Computed values

r²SCAN run on Cs2Ca2W3O12 (P213) finished: magnetic moment = 0.00 μB/formula unit